DFT results

orthorhombic Bi2Cs2Pt [#63] | PBEsol | modulus of rigidity (Hill average): 6.17 GPa | isotropic Young's modulus in the Voigt–Reuss–Hill (VRH) scheme: 16.16 GPa | Voigt-Reuss-Hill Poisson ratio ν_VRH: 0.309 | aggregate compressional wave velocity VP: 1.742 km/s | polycrystalline transverse sound velocity: 0.915 km/s
cubic O3Sc2 [#206], Mg–Mg defect pair (Mg_Sc–Mg_Sc) | r²SCAN | metastable transition level ε(0/−) measured from the VBM: 0.55 eV | metastable transition level ε(−/2−) measured from the VBM: 0.52 eV